First-principles data

Task: estimate the r2SCAN+rVV10 result for As4CdZn (F222).
Answer: total magnetization 0.00 μB per formula unit

Q: What does r2SCAN+U give for BaFe2O5Tm (Pmma) (remark: 4f moments left out)?
A: The total magnetization is 0.00 μB per formula unit.

Q: What does vdW-DF-cx give for tetragonal dimanganese boride (I4/mcm) (remark: in its own antiferromagnetic order)?
A: The total magnetization is 0.00 μB per formula unit.

Q: What does GGA-PBE give for CaPt3Si2 (P6/mmm)?
A: The total magnetization is 0.00 μB per formula unit.

Q: What does GGA-PBEsol give for sodium uranate(V) (Pm-3m) (remark: another spin order may be lower)?
A: The total magnetization is 1.0 μB per formula unit.

Task: estimate the r2SCAN+rVV10 result for CdN2Sr2 (I4/mmm).
Answer: total magnetization 0.00 μB per formula unit

Q: What does r2SCAN+rVV10 give for Sb8Te9 (R-3m)?
A: The total magnetization is 0.00 μB per formula unit.

Q: What does rev-vdW-DF2 give for RbOH·H2O (Cmc21)?
A: The total magnetization is 0.00 μB per formula unit.